DFT results

crystal & space group & theory & result \\
\hline
triclinic Tl2Cu3(SeO3)6 & P-1 & r²SCAN+U & minimum selenium–oxygen bond distance d_min 1.70 Å; minimum copper–oxygen bond distance d_min 1.92 Å; minimum thallium–oxygen bond distance d_min 2.22 Å \\
triclinic MgZn6Mn12O24 & P1 & r²SCAN+U & minimum zinc–oxygen bond distance d_min 1.85 Å; minimum manganese–oxygen bond distance d_min 1.89 Å; minimum magnesium–oxygen bond distance d_min 2.03 Å \\